Computed values

Crystal	Symmetry	Functional	Result
Rb2NbO3F	#107	r2SCAN	conduction-band effective mass parallel to the ab plane 0.32 m_0
Ag5Au6In	#71	r2SCAN	ε′(633 nm) -15; absorptive part ε2 of the complex permittivity for 633 nm light 4.4
Cs3Ag3Sb2	#166	OFR2	formation energy from the elements -0.38 eV atom⁻¹
Sr2Ag3Au2	#12	r2SCAN	Drude plasma frequency 4.74 eV; root-mean-square Fermi velocity 8.11 ×10⁵ m/s; electrical resistivity times electron MFP 18.4 ×10⁻¹⁶ Ω m²; smallest intraband plasma frequency 3.68 eV; ħω_p (max) 5.35 eV; product of resistivity and electron mean free path along the most favourable axis 15.2 ×10⁻¹⁶ Ω m²